Calculated properties

tetragonal GaCr₂V₃ in P4/mmm
functional: r2SCAN meta-GGA
magnetization M: 0.0 Bohr magnetons per atom

pyrochlore Pt₂Lu₂O₇
functional: r2SCANh
magnetization M: 0.0 Bohr magnetons per atom

monoclinic MnNa₂I₅ in Cm
functional: r2SCAN+U+rVV10
magnetization M: 0.5 Bohr magnetons per atom

orthorhombic CrZr₂N₃ in Immm, (010) surface, 4.5 Å thick film
functional: DFT (PBEsol)
magnetization M: 0.5 Bohr magnetons per atom

Ca2Cu3O4Br2 in I4/mmm
functional: r2SCAN meta-GGA
magnetization M: 0.1 Bohr magnetons per atom

tetragonal CoIr₂ in I4/mmm
functional: r2SCAN meta-GGA
magnetization M: 0.6 Bohr magnetons per atom

GaV2O5 in C2/c
functional: r2SCAN+U
magnetization M: 0.0 Bohr magnetons per atom

monoclinic V₂CrAg₂S₆ in C2/m
functional: r2SCAN meta-GGA
magnetization M: 0.0 Bohr magnetons per atom

rhombohedral Al₁₀NiNa₂O₁₇ in R-3m
functional: r2SCAN meta-GGA
magnetization M: 0.0 Bohr magnetons per atom

Zr2Co2FeNi in C2/m, on the lattice of Zr2Co2NiPd
functional: optB86b-vdW
magnetization M: 0.4 Bohr magnetons per atom

monoclinic Bi₇AgSb₂₄Se₄₈ in Cm
functional: r2SCAN+rVV10
magnetization M: 0.0 Bohr magnetons per atom

ReNi7 in Fm-3m
functional: AM05
magnetization M: 0.1 Bohr magnetons per atom

tetragonal WIn₂N₄ in P4₁22
functional: r2SCAN meta-GGA
magnetization M: 0.0 Bohr magnetons per atom

monoclinic Ta₂FeMg₂O₈ in C2/c
functional: r2SCAN+U
magnetization M: 0.3 Bohr magnetons per atom

tetragonal Fe₂LaP₂ in I4/mmm
functional: r2SCAN meta-GGA
magnetization M: 0.0 Bohr magnetons per atom

spessartine (Al₂Mn₃Si₃O₁₂)
functional: BLYP
remark: in its own antiferromagnetic order
magnetization M: 0.0 Bohr magnetons per atom